First-principles data

rhombohedral NaBiO3(0001) deposited on tetragonal Sr3Ti2O7(001) was studied in r²SCAN+rVV10, where its work per unit area to separate the interface into two free surfaces equals 0.50 J m⁻², its minimum interfacial distance equals 2.14 Å and its interfacial dipole shift equals -0.88 eV.

Within r²SCAN+rVV10, a film of Rh(001) on N-terminated MoN(11−20) is found to have a reversible work per unit area to separate the interface into two free surfaces of 3.03 J m⁻², an effective work of adhesion min(W_sep, 2γ_metal) of 3.03 J m⁻², a wetting angle θ of 90.8 deg and an interfacial spacing d of 0.796 Å.

Within r²SCAN+rVV10, Fm-3m Ag(111) on Pna21 CdP2(100), fit 2 (remark: this method failed a lab check: work of separation) is found to have a work per unit area to separate the interface into two free surfaces of 1.13 J m⁻².

Within r²SCAN+rVV10, cubic ZnSe(110) deposited on tetragonal AlInAs2(112) [zincblende (110)], lattice match 2 is found to have a reversible work per unit area to separate the interface into two free surfaces of 1.33 J m⁻², a minimum distance across the interface of 2.41 Å and a potential step due to the interface dipole of 0.02 eV.

monoclinic SrGa4O7(100) deposited on trigonal Te(10-10) was studied in r²SCAN+rVV10, where its work per unit area to separate the interface into two free surfaces equals 0.611 J m⁻², its minimum interfacial distance equals 2.64 Å and its interfacial dipole shift equals 0.722 eV.

Within r²SCAN+rVV10, P42/nmc HfO2(001) on Fdd2 Ag2O3(010) is found to have a work per unit area to separate the interface into two free surfaces of 1.79 J m⁻², a minimum interfacial distance of 1.98 Å and an interfacial dipole shift of 0.46 eV.

hexagonal Tb(10-10) deposited on cubic TiNiSn(100) was studied in r²SCAN+rVV10 (remark: this method failed a lab check: work of separation), where its work per unit area to separate the interface into two free surfaces equals 2.98 J m⁻².

C-type Lu2O3(100) deposited on orthorhombic Gd3NbO7(010) was studied in r²SCAN+rVV10, where its work per unit area to separate the interface into two free surfaces equals 1.16 J m⁻², its minimum interfacial distance equals 2.09 Å and its interfacial dipole shift equals 0.09 eV.

Within r²SCAN+rVV10, rhombohedral Bi3Se4(0001) deposited on fcc Cu(111) is found to have a work per unit area to separate the interface into two free surfaces of 1.07 J m⁻², a minimum interfacial distance of 2.53 Å and an interfacial contact potential of -0.140 eV.

Within r²SCAN+rVV10, hexagonal TaB2(0001) deposited on tetragonal Mo5Si3(101) is found to have a work per unit area to separate the interface into two free surfaces of 4.86 J m⁻², a minimum interfacial distance of 2.46 Å and an interfacial contact potential of 0.36 eV.

Within r²SCAN+rVV10, cubic V3Sn(111) deposited on rhombohedral RbTmO2(0001) (remark: this method failed a lab check: work of separation) is found to have a work per unit area to separate the interface into two free surfaces of 0.36 J m⁻².

tetragonal FePd(100) deposited on tetragonal CuAlS2(110) was studied in r²SCAN+rVV10 (remark: this method failed a lab check: work of separation), where its work per unit area to separate the interface into two free surfaces equals 1.73 J m⁻².

tetragonal V3B2(110) deposited on hexagonal Mg(10-10), lattice match 4 was studied in r²SCAN+rVV10, where its work per unit area to separate the interface into two free surfaces equals 2.87 J m⁻², its minimum interfacial distance equals 2.29 Å and its interfacial contact potential equals 1.66 eV.

cubic Ca(111) deposited on hexagonal CaIn2P2(0001) was studied in r²SCAN+rVV10 (remark: this method failed a lab check: work of separation), where its work per unit area to separate the interface into two free surfaces equals 2.44 J m⁻².

hexagonal C(0001) deposited on CaCu5-type ThIr5(0001) was studied in r²SCAN+rVV10, where its work per unit area to separate the interface into two free surfaces equals 1.34 J m⁻² and its minimum interfacial distance equals 2.20 Å.

cubic NaCl(100) deposited on tetragonal AlGaAs2(001) [zincblende (100)] was studied in r²SCAN+rVV10, where its work per unit area to separate the interface into two free surfaces equals 0.407 J m⁻², its minimum interfacial distance equals 2.93 Å and its interfacial dipole shift equals -1.11 eV.